DFT results

With r²SCAN, we obtain for rocksalt germanium monosulfide in Fm-3m, No. 225 a unit cell volume of 157.0 Å³, a number of atoms in the cell of 8 and a volume per atom of 19.63 Å³.

Calculations on Se4Tl3 in Fd-3m, No. 227 with r²SCAN yield a unit cell volume of 1697 Å³ and a number of atoms in the cell of 56.

With r²SCAN, we obtain for CaRh3Si2 in Imma, No. 74 a unit cell volume of 380.9 Å³ and a number of atoms in the cell of 24.

Calculations on olivine-type sodium lutetium germanate with r²SCAN0 yield a unit cell volume of 368.8 Å³ and a number of formula units Z of 4.

With LDA, we obtain for La2NiZnO6 in R-3 a unit cell volume (hexagonal axes, Z = 3) of 332.6 Å³.

Calculations on Ga3In in Pmmn, No. 59 with r²SCAN yield a unit cell volume of 164.9 Å³ and a number of formula units Z of 2.

Calculations on TbAs in Fm-3m with r²SCAN yield a unit cell volume of 198.6 Å³ and a number of atoms in the cell of 8.

Calculations on niobium oxyphosphate in P4/n, No. 85 with rev-vdW-DF2 yield a unit cell volume (14 atoms) of 169.0 Å³.